First-principles data

compound  symmetry  case  theory  lattice specific heat at 298 K in the harmonic approximation (r2SCAN) [J/(mol K)]
bismuth aluminum oxide BiAlO3  No. 19  -  r2SCAN, harmonic, at constant volume  92.5
Ru2NbIn  Fm-3m  -  r2SCAN+rVV10, harmonic, at constant volume  93.6
HfP2S6  No. 43  -  r2SCAN+rVV10, harmonic, at constant volume  188.1
Bi4(P2Se6)3  P-1  -  r2SCAN+rVV10, harmonic, at constant volume  641
GeNSc2  No. 194  -  r2SCAN, harmonic, at constant volume  84.0
MnFeB2  Amm2  -  r2SCAN, harmonic, at constant volume  70.4
CsN8Sc4YZr2  No. 166  -  r2SCAN, harmonic, at constant volume  314
intermetallic Er3Ni2Ga4  No. 174  -  r2SCAN, harmonic, at constant volume  216.0
intermetallic Ta3Ru  No. 129  -  r2SCAN, harmonic, at constant volume  95.2
strontium iridium boride SrIr3B2  No. 191  -  r2SCAN, harmonic, at constant volume  126.6
intermetallic Ta3Tc  No. 123  element: Tc  r2SCAN, harmonic, at constant volume  94.8
intermetallic Ni4CuBe8  No. 166  -  r2SCAN, harmonic, at constant volume  246
tantalum vanadium silicide Ta2V3Si3  No. 108  -  r2SCAN, harmonic, at constant volume  170.4
tantalum germanide TaGe2  No. 62  -  r2SCAN, harmonic, at constant volume  70.8
BaO4  No. 166  -  r2SCAN+rVV10, harmonic, at constant volume  102.5
Ca2OSb2Sr2  No. 139  -  r2SCAN, harmonic, at constant volume  165.2
Hf19C12Te5  P-62m  -  r2SCAN, harmonic, at constant volume  745
hafnium molybdenum nitride HfMoN  No. 129  -  r2SCAN, harmonic, at constant volume  62.1
barium strontium oxide BaSr5O6  No. 12  -  r2SCAN, harmonic, at constant volume  271
BaAgSb  P63/mmc  -  r2SCAN+rVV10, harmonic, at constant volume  73.5
copper cadmium indium selenide CuCd2InSe4  No. 121  -  r2SCAN, harmonic, at constant volume  192.0
Ni3Be2Zn  P4/mmm  -  r2SCAN, harmonic, at constant volume  123.6
intermetallic BaPt  No. 63  -  r2SCAN, harmonic, at constant volume  49.4
B2MgO4  No. 15  -  r2SCAN, harmonic, at constant volume  91.7